First-principles data

formula  symmetry  system  functional  remark  result
Cr$_{2}$Y$_{2}$O$_{7}$  I4$_{1}$/a, No. 88  -  r2SCAN+U  -  bulk over shear modulus 2.10; longitudinal sound speed 8.01 km/s; transverse sound speed 4.32 km/s; mean sound speed 4.82 km/s; Debye temperature 642 K; minimum lattice thermal conductivity 1.9 W/(m K)
Ir5Zn2GaB2  P4/mbm  -  r²SCAN  -  interband ε2 (0.5 eV) 42; interband ε2 (0.75 eV) 29; interband ε2 (1 eV) 27; interband ε2 (1.25 eV) 18; interband ε2 (1.5 eV) 17; interband ε2 (2 eV) 14
Ca$_{6}$TeSe$_{5}$  C2/m, No. 12  -  r2SCAN+rVV10  -  bulk over shear modulus 1.46; longitudinal sound speed 4.99 km/s; transverse sound speed 2.98 km/s; mean sound speed 3.30 km/s; Debye temperature 328 K; minimum lattice thermal conductivity 0.68 W/(m K)
Sc$_{4}$BaO$_{6}$  Cmcm, No. 63  -  r²SCAN  -  formation energy -3.37 eV per atom
mullite-type Mn$_{2}$LaO$_{5}$  -  -  r2SCAN+U  -  vibrational free energy (50 K) 69 meV/atom; vibrational free energy (100 K) 67 meV/atom; vibrational free energy (200 K) 60 meV/atom; vibrational free energy (298 K) 46 meV/atom; vibrational free energy (600 K) -34 meV/atom; vibrational free energy (1000 K) -196 meV/atom
BN  -  gallium interstitial migration, zinc-blende, singly positive  RPA+ on r2SCAN's orbitals  this method missed its lab check  migration barrier (in all three dimensions) 5.53 eV
tetragonal zinc germanium phosphide (110) with a cubic aluminum phosphide (110) overlayer  -  -  r2SCAN+rVV10  not checked against measurements  valence offset (film less substrate) -0.66 eV; conduction offset (film less substrate) -0.17 eV
RhMnTi$_{4}$  P4/mmm, No. 123  -  r²SCAN  -  absorption of a small sphere in water (400 to 700 nm) 12 μm²/μm³; absorption of a small sphere in water (700 to 1350 nm) 4.5 μm²/μm³
AlZnSbTe  R3m, No. 160  -  r2SCAN+rVV10  -  electron density of states mass 0.16 m_e; effective density of conduction states at 300 K 1.5e+18 per cm³; distance to the next conduction band 0.52 eV; hole mass 0.40 m_e; hole density of states mass 0.99 m_e; effective density of valence states at 300 K 2.5e+19 per cm³
InNbO4  P2/c  -  r2SCAN+D3  -  formation energy -2.53 eV per atom
CsPaCl5  C2/c  -  r2SCAN+rVV10  has imaginary modes  most imaginary phonon frequency -15 cm-1; highest phonon frequency 331 cm-1; highest longitudinal phonon frequency at gamma 331 cm-1
BaTe3  P-421m  -  r2SCAN+rVV10  -  lattice thermal conductivity in its best direction at 300 K by the Boltzmann equation in r2SCAN 0.96 W/(m K)
ReDy$_{2}$C$_{2}$  Pnma, No. 62  -  r²SCAN  -  bulk modulus 132 GPa
InCo$_{2}$Y$_{4}$Ge$_{4}$  C2/m, No. 12  -  r²SCAN  -  bulk modulus 92 GPa
Ti3InC  Cmmm  on the lattice of Ti3InN  HSEsol+SOC  -  density of states within about 0.2 eV of the Fermi level 0.368 states/eV per atom
Ga$_{8}$Si  P2/c, No. 13  -  r²SCAN  -  density 5.52 g/cm³; energy above competing phases 29 meV/atom; cohesive energy 3.01 eV/atom; states at Fermi level 0.14 per eV per atom